Computed values

compound; symmetry; method; result
CoNi2Si6; I4/mmm; GFN1-xTB (tight binding); volume of the unit cell (18 atoms) 259.5 Å³
Al2MgTe4; P4/nbm, tetragonal; r2SCAN meta-GGA; cell volume (Z = 2) 424.4 Å³